Task: estimate the GFN1-xTB (tight binding) result for TiSi<sub>3</sub>C<sub>4</sub> (No. 115).
Answer: elastic Debye temperature 754.2 K

Task: estimate the DFT-PBEsol result for YKO<sub>2</sub> (No. 166).
Answer: elastic Debye temperature 471.7 K

Q: What does DFT-PBE give for Ni<sub>3</sub>PdSi<sub>4</sub> (No. 11)?
A: The elastic Debye temperature is 482.9 K.

Task: estimate the DFT-PBEsol result for Zn<sub>3</sub>STe<sub>2</sub> (No. 119).
Answer: elastic Debye temperature 252.2 K

Task: estimate the DFT-PBEsol result for LaHg2 (P6/mmm).
Answer: elastic Debye temperature 176.3 K

Task: estimate the DFT-PBEsol result for fcc titanium.
Answer: elastic Debye temperature 364.8 K
Experiment gives Ti (α, P63/mmc) a Debye temperature of 420 K (calorimetric).

Q: What does DFT-PBEsol give for zinc silicon nitride (No. 166)?
A: The elastic Debye temperature is 752.5 K.

Task: estimate the PET-OMAD-S (machine-learned potential) result for Ba3CdO4 (Pm-3m).
Answer: elastic Debye temperature 316.1 K

Q: What does DFT-r2SCAN give for molybdenum dihydride (No. 139) (with the lattice vectors of TiH<sub>2</sub>)?
A: The elastic Debye temperature is 602.6 K.